DFT results

We ran perturbation theory (r2SCAN) on sulvanite Cu<sub>3</sub>NbSe<sub>4</sub> (temperature: 600, bands: hse06, carriers: holes, doping: 19) and found that its electronic permittivity, as AMSET was given it is 7.2.